Simulation summary

r2SCAN+rVV10 gives Sn (100) grown on NbSi2 (10-10), lattice match 2 an interface separation energy of 2.10 J/m2, a smallest cross-interface atomic separation of 2.78 angstrom and a junction contact potential of 0.450 eV.
r2SCAN+SOC gives holes in Cs2AgSbCl6 double perovskite (space group Fm-3m) a Seebeck coefficient at 600 K and a carrier concentration of 1e+18 cm⁻³ of 612 uV/K, a Seebeck coefficient at 600 K and a carrier concentration of 1e+19 cm⁻³ of 415 uV/K, a Seebeck coefficient at 600 K and a carrier concentration of 1e+20 cm⁻³ of 225 uV/K and a Seebeck coefficient at 600 K and a carrier concentration of 1e+21 cm⁻³ of 59 uV/K.
HSE06 hybrid DFT predicts that Pb2Zn3S5 (space group R3m) (pressurized to 1.5 GPa) has a relative volume change of -2.893 %.
r2SCAN meta-GGA gives AgAuHF6 (space group P1) an energy above hull (E_hull) of 35 meV/atom, a cohesive energy Ec of 2.86 eV/atom, a mass density of 5.56 g/cm³ and a formation energy with SOC of -1.326 eV/atom.
r2SCAN shifted to the HSE06 gap gives Y3CuGeSe7 (space group P63) a calculated E_onset − Eg of 0.31 eV, a threshold energy for direct absorption of 10 per micrometer of 2.98 eV, a direct absorption coefficient at 589 nm of 0.0074 per μm and a photovoltaic efficiency limit of a 0.5 μm film from direct optical transitions of 13.1 %.
r2SCAN+rVV10 shifted to the HSE06 gap gives Tl3La3US8 (space group R-3m) a RI at 589 nm (polarization ⊥ c) of 2.40 and a refractive index at 589 nm for light polarized along c of 2.34.
r2SCAN+rVV10 shifted to the HSE06 gap gives silver zinc iodide (space group Pmn2_1) a n∞ of 2.13, an electronic dielectric constant of 4.54, a refractive index n (λ = 589 nm) of 2.22, a double refraction at long wavelengths of 0.032, a birefringence value (Δn) at λ = 589 nm of 0.039 and an Abbe number Vd of 17.
r2SCAN+rVV10 gives Rb6MgS4 (space group P6_3mc) (evaluated at temperature T = 300 K) a frequency ω at which the normalized cumulative κL reaches 50% of 25 cm⁻¹ and a frequency ω at which the normalized cumulative κL reaches 90% of 49 cm⁻¹.